{"formula": "monoclinic Ca2GaNbO6", "sg": "C2/m", "case": "p-type conduction", "xc": "HSE06 + SOC", "Seebeck coefficient at 600 K (doping 1e+18 per cm³) [μV/K]": 727, "Seebeck coefficient at 600 K (doping 1e+19 per cm³) [μV/K]": 529, "Seebeck coefficient at 600 K (doping 1e+20 per cm³) [μV/K]": 333, "Seebeck coefficient at 600 K (doping 1e+21 per cm³) [μV/K]": 158}
{"formula": "hexagonal La3AgSiS7", "sg": "P63", "case": "electron transport", "xc": "r²SCAN + SOC", "Seebeck coefficient at 600 K (doping 1e+18 per cm³) [μV/K]": -628, "Seebeck coefficient at 600 K (doping 1e+19 per cm³) [μV/K]": -429, "Seebeck coefficient at 600 K (doping 1e+20 per cm³) [μV/K]": -231, "Seebeck coefficient at 600 K (doping 1e+21 per cm³) [μV/K]": -39}
{"formula": "trigonal MgZn2N2", "sg": "P-3m1", "case": "p-type conduction", "xc": "HSE06 + SOC", "Seebeck coefficient at 600 K (doping 1e+18 per cm³) [μV/K]": 674, "Seebeck coefficient at 600 K (doping 1e+19 per cm³) [μV/K]": 476, "Seebeck coefficient at 600 K (doping 1e+20 per cm³) [μV/K]": 282, "Seebeck coefficient at 600 K (doping 1e+21 per cm³) [μV/K]": 123}
{"formula": "rhombohedral LaMg3Sb3", "sg": "R-3", "case": "p-type conduction", "xc": "HSE06 + SOC", "Seebeck coefficient at 600 K (doping 1e+18 per cm³) [μV/K]": 466, "Seebeck coefficient at 600 K (doping 1e+19 per cm³) [μV/K]": 276, "Seebeck coefficient at 600 K (doping 1e+20 per cm³) [μV/K]": 131, "Seebeck coefficient at 600 K (doping 1e+21 per cm³) [μV/K]": 46}
{"formula": "tetragonal TlS", "sg": "I4/mcm", "case": "electron transport", "xc": "r²SCAN + SOC", "remark": "The undoped crystal's own electrons and holes change the coefficient by 10 μV/K or more up to 10¹⁸ per cm³ at 600 K and up to 10¹⁹ at 900 K, and the second set's often at heavier doping and lower temperature too. Those values hang on the gap, and on giving electrons and holes the same relaxation time. r2SCAN usually makes a gap too narrow. HSE06 gives these bands a gap of 1.04 eV", "Seebeck coefficient at 600 K (doping 1e+18 per cm³) [μV/K]": -554, "Seebeck coefficient at 600 K (doping 1e+19 per cm³) [μV/K]": -375, "Seebeck coefficient at 600 K (doping 1e+20 per cm³) [μV/K]": -192, "Seebeck coefficient at 600 K (doping 1e+21 per cm³) [μV/K]": -78}
{"formula": "BaPdF4", "sg": "I4/mcm", "case": "holes", "xc": "HSE06 + SOC", "remark": "The holes are so heavy that they may hop rather than move in bands, which the calculation assumes", "Seebeck coefficient at 600 K (doping 1e+18 per cm³) [μV/K]": 838, "Seebeck coefficient at 600 K (doping 1e+19 per cm³) [μV/K]": 640, "Seebeck coefficient at 600 K (doping 1e+20 per cm³) [μV/K]": 441, "Seebeck coefficient at 600 K (doping 1e+21 per cm³) [μV/K]": 239}
{"formula": "w-BAs", "case": "p-type conduction", "xc": "HSE06 + SOC", "Seebeck coefficient at 600 K (doping 1e+18 per cm³) [μV/K]": 477, "Seebeck coefficient at 600 K (doping 1e+19 per cm³) [μV/K]": 287, "Seebeck coefficient at 600 K (doping 1e+20 per cm³) [μV/K]": 135}
{"formula": "orthorhombic Ba3P4", "sg": "Fdd2", "case": "electron transport", "xc": "HSE06 + SOC", "Seebeck coefficient at 600 K (doping 1e+18 per cm³) [μV/K]": -611, "Seebeck coefficient at 600 K (doping 1e+19 per cm³) [μV/K]": -414, "Seebeck coefficient at 600 K (doping 1e+20 per cm³) [μV/K]": -226, "Seebeck coefficient at 600 K (doping 1e+21 per cm³) [μV/K]": -80}
{"formula": "hexagonal Y3CuGeS7", "sg": "P63", "case": "electron transport", "xc": "HSE06 + SOC", "Seebeck coefficient at 600 K (doping 1e+18 per cm³) [μV/K]": -672, "Seebeck coefficient at 600 K (doping 1e+19 per cm³) [μV/K]": -475, "Seebeck coefficient at 600 K (doping 1e+20 per cm³) [μV/K]": -284, "Seebeck coefficient at 600 K (doping 1e+21 per cm³) [μV/K]": -110}
{"formula": "stannite Cu2ZnGeSe4", "case": "electron transport", "xc": "HSE06 + SOC", "Seebeck coefficient at 600 K (doping 1e+18 per cm³) [μV/K]": -336, "Seebeck coefficient at 600 K (doping 1e+19 per cm³) [μV/K]": -181, "Seebeck coefficient at 600 K (doping 1e+20 per cm³) [μV/K]": -108}
{"formula": "monoclinic AgO", "sg": "P21/c", "case": "p-type conduction", "xc": "HSE06 + SOC", "Seebeck coefficient at 600 K (doping 1e+18 per cm³) [μV/K]": 722, "Seebeck coefficient at 600 K (doping 1e+19 per cm³) [μV/K]": 570, "Seebeck coefficient at 600 K (doping 1e+20 per cm³) [μV/K]": 373, "Seebeck coefficient at 600 K (doping 1e+21 per cm³) [μV/K]": 181}
{"formula": "orthorhombic BaGa2Se4", "sg": "Cccm", "case": "p-type conduction", "xc": "r²SCAN + SOC", "Seebeck coefficient at 600 K (doping 1e+18 per cm³) [μV/K]": 642, "Seebeck coefficient at 600 K (doping 1e+19 per cm³) [μV/K]": 446, "Seebeck coefficient at 600 K (doping 1e+20 per cm³) [μV/K]": 260, "Seebeck coefficient at 600 K (doping 1e+21 per cm³) [μV/K]": 102}
{"formula": "SC16 GaAs", "sg": "Pa-3", "case": "electron transport", "xc": "r²SCAN + SOC", "remark": "The undoped crystal's own electrons and holes change the coefficient by 10 μV/K or more up to 10¹⁸ per cm³ at 300 K, up to 10¹⁹ at 600 K and up to 10¹⁹ at 900 K, and the second set's often at heavier doping and lower temperature too. Those values hang on the gap, and on giving electrons and holes the same relaxation time. r2SCAN can close a real gap", "Seebeck coefficient at 600 K (doping 1e+18 per cm³) [μV/K]": -82, "Seebeck coefficient at 600 K (doping 1e+19 per cm³) [μV/K]": -118, "Seebeck coefficient at 600 K (doping 1e+20 per cm³) [μV/K]": -129}
{"formula": "orthorhombic PdP2O6", "sg": "Pmna", "case": "electron transport", "xc": "r²SCAN + SOC", "remark": "The electrons are so heavy that they may hop rather than move in bands, which the calculation assumes", "Seebeck coefficient at 600 K (doping 1e+18 per cm³) [μV/K]": -795, "Seebeck coefficient at 600 K (doping 1e+19 per cm³) [μV/K]": -597, "Seebeck coefficient at 600 K (doping 1e+20 per cm³) [μV/K]": -398, "Seebeck coefficient at 600 K (doping 1e+21 per cm³) [μV/K]": -198}
{"formula": "hexagonal CaZnSn", "sg": "P63/mmc", "case": "electron transport", "xc": "r²SCAN + SOC", "remark": "The undoped crystal's own electrons and holes change the coefficient by 10 μV/K or more up to 10²¹ per cm³ at 300 K, up to 10²¹ at 600 K and up to 10²¹ at 900 K, and the second set's often at heavier doping and lower temperature too. Those values hang on the overlap, and on giving electrons and holes the same relaxation time. r2SCAN can close a real gap. HSE06 gives these bands no gap", "Seebeck coefficient at 600 K (doping 1e+18 per cm³) [μV/K]": -52, "Seebeck coefficient at 600 K (doping 1e+19 per cm³) [μV/K]": -53, "Seebeck coefficient at 600 K (doping 1e+20 per cm³) [μV/K]": -61, "Seebeck coefficient at 600 K (doping 1e+21 per cm³) [μV/K]": -77}
{"formula": "antiperovskite Dy3AlC", "case": "electron transport", "xc": "DFT-HSE06", "Seebeck coefficient at 600 K (doping 1e+18 per cm³) [μV/K]": -27, "Seebeck coefficient at 600 K (doping 1e+19 per cm³) [μV/K]": -29, "Seebeck coefficient at 600 K (doping 1e+20 per cm³) [μV/K]": -44, "Seebeck coefficient at 600 K (doping 1e+21 per cm³) [μV/K]": -56}
{"formula": "tetragonal Zn2SiO4", "sg": "I-42m", "case": "p-type conduction", "xc": "HSE06 + SOC", "Seebeck coefficient at 600 K (doping 1e+18 per cm³) [μV/K]": 737, "Seebeck coefficient at 600 K (doping 1e+19 per cm³) [μV/K]": 539, "Seebeck coefficient at 600 K (doping 1e+20 per cm³) [μV/K]": 343, "Seebeck coefficient at 600 K (doping 1e+21 per cm³) [μV/K]": 166}
{"formula": "Rb3VO(CO3)(O2)2", "sg": "Cm", "case": "holes", "xc": "r²SCAN + SOC", "remark": "The holes are so heavy that they may hop rather than move in bands, which the calculation assumes", "Seebeck coefficient at 600 K (doping 1e+18 per cm³) [μV/K]": 789, "Seebeck coefficient at 600 K (doping 1e+19 per cm³) [μV/K]": 591, "Seebeck coefficient at 600 K (doping 1e+20 per cm³) [μV/K]": 391, "Seebeck coefficient at 600 K (doping 1e+21 per cm³) [μV/K]": 185}
{"formula": "K2B6H6", "sg": "Fm-3m", "case": "holes", "xc": "r²SCAN + SOC", "remark": "The holes are so heavy that they may hop rather than move in bands, which the calculation assumes", "Seebeck coefficient at 600 K (doping 1e+18 per cm³) [μV/K]": 862, "Seebeck coefficient at 600 K (doping 1e+19 per cm³) [μV/K]": 664, "Seebeck coefficient at 600 K (doping 1e+20 per cm³) [μV/K]": 466, "Seebeck coefficient at 600 K (doping 1e+21 per cm³) [μV/K]": 267}
{"formula": "rhombohedral Cu3VTeS3", "sg": "R3m", "case": "p-type conduction", "xc": "r²SCAN + SOC", "remark": "The undoped crystal's own electrons and holes change the coefficient by 10 μV/K or more up to 10¹⁸ per cm³ at 900 K, and the second set's often at heavier doping and lower temperature too. Those values hang on the gap, and on giving electrons and holes the same relaxation time. r2SCAN usually makes a gap too narrow. HSE06 gives these bands a gap of 1.56 eV", "Seebeck coefficient at 600 K (doping 1e+18 per cm³) [μV/K]": 572, "Seebeck coefficient at 600 K (doping 1e+19 per cm³) [μV/K]": 378, "Seebeck coefficient at 600 K (doping 1e+20 per cm³) [μV/K]": 210, "Seebeck coefficient at 600 K (doping 1e+21 per cm³) [μV/K]": 103}
{"formula": "wurtzite-stannite Cu2ZnGeS4", "sg": "Pmn21", "case": "holes", "xc": "HSE06 + SOC", "Seebeck coefficient at 600 K (doping 1e+18 per cm³) [μV/K]": 599, "Seebeck coefficient at 600 K (doping 1e+19 per cm³) [μV/K]": 402, "Seebeck coefficient at 600 K (doping 1e+20 per cm³) [μV/K]": 220, "Seebeck coefficient at 600 K (doping 1e+21 per cm³) [μV/K]": 104}
{"formula": "cubic CdPo", "sg": "F-43m", "case": "electron transport", "xc": "r²SCAN + SOC", "remark": "The undoped crystal's own electrons and holes change the coefficient by 10 μV/K or more up to 10¹⁸ per cm³ at 300 K, up to 10¹⁹ at 600 K and up to 10¹⁹ at 900 K, and the second set's often at heavier doping and lower temperature too. Those values hang on the gap, and on giving electrons and holes the same relaxation time. r2SCAN can close a real gap. HSE06 gives these bands no gap", "Seebeck coefficient at 600 K (doping 1e+18 per cm³) [μV/K]": -55, "Seebeck coefficient at 600 K (doping 1e+19 per cm³) [μV/K]": -92, "Seebeck coefficient at 600 K (doping 1e+20 per cm³) [μV/K]": -49}
{"formula": "tetragonal MgGeN2", "sg": "I-42d", "case": "p-type conduction", "xc": "HSE06 + SOC", "Seebeck coefficient at 600 K (doping 1e+18 per cm³) [μV/K]": 743, "Seebeck coefficient at 600 K (doping 1e+19 per cm³) [μV/K]": 545, "Seebeck coefficient at 600 K (doping 1e+20 per cm³) [μV/K]": 354, "Seebeck coefficient at 600 K (doping 1e+21 per cm³) [μV/K]": 188}
{"formula": "monoclinic BaMo2O4(PO4)2", "sg": "P21/c", "case": "electron transport", "xc": "HSE06 + SOC", "remark": "The electrons are so heavy that they may hop rather than move in bands, which the calculation assumes", "Seebeck coefficient at 600 K (doping 1e+18 per cm³) [μV/K]": -814, "Seebeck coefficient at 600 K (doping 1e+19 per cm³) [μV/K]": -615, "Seebeck coefficient at 600 K (doping 1e+20 per cm³) [μV/K]": -417, "Seebeck coefficient at 600 K (doping 1e+21 per cm³) [μV/K]": -219}